crystal, symmetry, method, ΔE for the lowest-energy site swap of two unlike atoms [eV]
Hf3MgN, Cmcm, DFT (r2SCAN), 1.22